DFT results

Hf2Mo3Al4 [Fmmm] by r2SCAN meta-GGA → unscreened free-electron (Drude) plasma energy 4.15 eV, minimum unscreened plasma energy over polarizations 3.63 eV, energy of the lowest plasmon mode 18.63 eV, absorptance averaged over the solar spectrum in the opaque limit 40 %, daylight transmittance of a 10 nm film 17 %, hyperbolic spectral bandwidth Δ(ħω) 0.00 eV
Hf4PtGe [P4/mcc] by r2SCAN meta-GGA → formation energy from the elements -0.73 eV/atom
Zn3Te2Se [Cc], N_Se defect, Δμ at the growth limit of lowest defect ΔHf by r2SCAN+rVV10 with HSE06 band edges → defect formation energy at the valence band maximum (q = 0) 2.41 eV, defect formation energy at the valence band maximum (q = -1) 2.47 eV
melt-quenched amorphous InGaZnO4, Pd_In defect by HSE06 hybrid DFT (remark: this method failed its lab check; a learned potential made the glass; often metastable) → SD of the (-1/-2) level above EV over sites 0.47 eV, SD of the (-2/-3) level above EV over sites 0.55 eV, SD of the (-1/-3) level above EV over sites 0.39 eV
CdZn4S5 [P3m1], (11-20) surface, ending in CdZn4S5 over CdZn4S5, from the bulk band edges by HSE06 hybrid DFT → conduction band minimum below the vacuum level 3.77 eV
K3AlAs2 [P-1], Al_i defect, Δμ at the growth limit of lowest defect ΔHf by r2SCAN+rVV10 with HSE06 band edges → defect formation energy at the valence band maximum (q = +2) 0.93 eV, defect formation energy at the valence band maximum (q = +1) 0.83 eV
cubic vacancy-ordered double perovskite rubidium hexaiodotellurate(IV) by r2SCAN meta-GGA → lattice parameter along the a axis 11.776 Å
Hf3PtSe8 [P-3m1] by rev-vdW-DF2 → V/N 24.1 A^3/atom
Hf3Al/SiO2 interface by r2SCAN with HSE06 band edges (remark: a learned potential made the glass; doubtful) → φBp 5.326 eV
CuFeIrS4 [Imma] by HSE06 hybrid DFT → theoretical band gap 0.00 eV
cubic YPt2(111) covered by cubic Rh(111) by r2SCAN+rVV10 → W_sep 4.26 J/m², shortest interatomic distance across the interface 2.43 Å, contact potential difference (CPD) 1.41 eV
HfGeO4 [I41/a], Ru substituting for Hf, 1 in 4 by DFT (PBEsol) → M_tot per cell 2 μ_B, maximum site-projected spin moment 1.237 μ_B
Tb2Tc3Ga(0001) surface [P63/mmc] by RPBE → RPBE molecular adsorption energy of N2 -0.88 eV
HfS2 [P63/mmc] by r2SCAN+rVV10 → EFG Vzz (Hf) -1.22 ×10²¹ V/m², (Vxx − Vyy)/Vzz at the Hf site 0.00, magnitude of the Hf quadrupole coupling constant 99.5 MHz, frequency of the uppermost Hf NQR line 21.3 MHz, EFG Vzz (S) -0.39 ×10²¹ V/m², (Vxx − Vyy)/Vzz at the S site 0.00
Pb2PaBr8 [C2/m] by r2SCAN+rVV10 → electron mass parallel to the b-axis 18 mₑ, effective mass of electrons at an angle of 8° to the crystallographic c axis 41 mₑ
Y2AgBi4 [P-4m2] by r2SCAN+rVV10 → EFG Vzz (Y) 0.66 ×10²¹ V/m², (Vxx − Vyy)/Vzz at the Y site 0.14, EFG Vzz (Ag) 1.72 ×10²¹ V/m², (Vxx − Vyy)/Vzz at the Ag site 0.00